1. orthorhombic Cu₂SeCl₂ in Pmmm: LDA unit-cell volume (Z = 1) 107.4 Å³
2. orthorhombic Co₅WTa₆ in Immm: GGA-PBEsol (remark: not the ground state) cell volume (24 atoms) 347.7 Å³
3. tetragonal BiLaO₂I₂ in P4mm: r2SCAN+D4 unit cell volume (Z = 1) 154.9 Å³
4. tetragonal Ta₂SrSnO₆ in P4/mmm: GGA-PBEsol volume of the unit cell 130.1 Å³, number of formula units Z 1
5. monoclinic Bi₂HfBaO₈ in C2/m: GGA-PBEsol unit cell volume (Z = 2) 376.4 Å³
6. Ba2SrTeO6 in C2/m: r²SCAN unit cell volume (Z = 2) 318.2 Å³, volume per atom 15.91 Å³
7. hexagonal RhScP in P6̄2m: GGA-PBE volume of the conventional unit cell 137.1 Å³, number of atoms in the cell 9, volume per atom 15.23 Å³
8. InGa4Sb5 in Cm: GGA-PBEsol conventional cell volume 594.5 Å³, number of formula units Z 2
9. monoclinic SiSSe in C2/m: PET-OMat-S+D3(BJ) (machine-learned potential) volume of the conventional unit cell (Z = 4) 306.4 Å³
10. orthorhombic Pt₁₀Li₅Cs₂ in Amm2: GGA-PBE unit cell volume (34 atoms) 671.5 Å³
11. tetragonal ZnCoTi in P4mm: r²SCAN unit-cell volume 81.00 Å³, number of formula units Z 2
12. orthorhombic Ca₅Sb₃: r2SCAN+rVV10 conventional cell volume 982.7 Å³, number of formula units Z 4, volume per atom 30.71 Å³
13. monoclinic Mg₃AsClI₂ in Pm: r²SCAN cell volume (7 atoms) 229.9 Å³
14. orthorhombic Zn₃Rh₄La₂ in Cmce: r²SCAN unit-cell volume (Z = 4) 644.4 Å³
15. monoclinic Cu₂Sr₄O₇ in P2₁/c: r2SCAN+U unit cell volume 360.6 Å³, number of formula units Z 2
16. cubic TiSnSr₂O₆ in Fm3̄m: rigid-ion Morse (force field) volume of the unit cell (40 atoms) 509.4 Å³, volume per atom 12.73 Å³
17. PbZn4SSe4 in I-4m2: HSE unit-cell volume (Z = 2) 502.9 Å³, volume per atom 25.15 Å³
18. Au4PbGe in I-4m2: r²SCAN cell volume V 247.6 Å³, number of formula units Z 2
19. tetragonal AuAg₃Mg₄Sb₄ in I4̄c2: r2SCAN+rVV10 cell volume V (Z = 4) 1058 Å³, volume per atom 22.05 Å³
20. trigonal W₃ZrHf₂N₆ in P3: GGA-PBE volume of the unit cell (12 atoms) 140.9 Å³
21. rhombohedral Cd₂Ti₃ in R3̄m: GGA-PBEsol cell volume V (hexagonal axes, 15 atoms) 269.2 Å³
22. orthorhombic Ga₄CuCo₃ in Pmmm: r²SCAN cell volume (8 atoms) 97.04 Å³
23. HgAs2 in Pna21: r²SCAN unit cell volume (Z = 4) 330.6 Å³
24. Ni4GaGe3 in R3: GGA-PBEsol cell volume V (hexagonal axes) 299.0 Å³, number of atoms in the cell 24